According to r²SCAN, Ni2IrSi (space group Fmmm) has a formation energy per atom of -0.4 eV atom⁻¹.